DFT results

r²SCAN+rVV10 predicts that Rb<sub>2</sub>LiSnAs<sub>2</sub> (Ibam) has a cell volume of 709.2 Å³ and a number of formula units Z of 4.
DFT (r2SCAN) gives C15 NbBe<sub>2</sub> a conventional cell volume (Z = 8) of 278.6 Å³ and a volume per atom of 11.61 Å³.
DFT (r2SCAN) gives Pt<sub>5</sub>ZnP (P4/mmm) a unit-cell volume of 104.9 Å³, a number of atoms in the cell of 7 and a volume per atom of 14.99 Å³.
optPBE-vdW predicts that AuCu<sub>5</sub>Sn<sub>2</sub> (I4/mmm) has a unit cell volume of 253.8 Å³, a number of atoms in the cell of 16 and a volume per atom of 15.86 Å³.
DFT (r2SCAN) predicts that Sc6Ga2CO (Fm-3m) has a cell volume (40 atoms) of 681.2 Å³ and a volume per atom of 17.03 Å³.
DFT (r2SCAN) predicts that PtGe (P2<sub>1</sub>3) has a unit cell volume of 131.9 Å³ and a number of atoms in the cell of 8.
DFT (r2SCAN) predicts that Ca<sub>4</sub>Pd<sub>2</sub>Au (R-3m) has a conventional cell volume (hexagonal axes) of 533.6 Å³ and a number of formula units Z of 3.
DFT (PBEsol) predicts that V<sub>5</sub>InC<sub>2</sub> (Immm) has a volume of the unit cell (16 atoms) of 188.5 Å³ and a volume per atom of 11.78 Å³.
DFT (PBEsol) predicts that PtTeO<sub>4</sub> (I-4) has a cell volume V of 180.8 Å³, a number of formula units Z of 2 and a volume per atom of 15.07 Å³.
MACE-MPA-0+D3(BJ) (machine-learned potential) predicts that Sc2TiSiO7 (Cm) has a volume of the conventional unit cell (22 atoms) of 272.8 Å³.
DFT (PBE) gives BaMnAs (P2<sub>1</sub>2<sub>1</sub>2<sub>1</sub>) a unit cell volume of 317.9 Å³, a number of formula units Z of 4 and a volume per atom of 26.49 Å³.
SevenNet-0 (machine-learned potential) predicts that rock-salt TaC has a unit cell volume of 90.19 Å³, a number of atoms in the cell of 8 and a volume per atom of 11.27 Å³.